First-principles data

| crystal | space group | system | method | result |
|---|---|---|---|---|
| orthorhombic ordered KI0.75Cl0.25 | Cmmm, #65 | - | r²SCAN+rVV10 | VB1–VB2 splitting 0.02 eV |
| heidornite (Na2Ca3B5O8(SO4)2(OH)2Cl) | - | T = 300 K | r2SCAN | median speed of heat-carrying phonons 3.1 km s⁻¹ |